Compound  Space group  Functional  Mean distance from the Na site to its 6 nearest neighbours [Å]
Na<sub>4</sub>HClBr<sub>2</sub>  P2/m  PBEsol  2.827